Simulation summary

Q: What does r2SCAN+rVV10 give for C17H16N2O4S (No. 2)?
A: The hole effective mass along [101] is 1.6 mₑ, the hole eff. mass (25° from [10−1]) is 4.4 mₑ and the hole effective mass at 2° from the normal to the ac plane is 35 mₑ.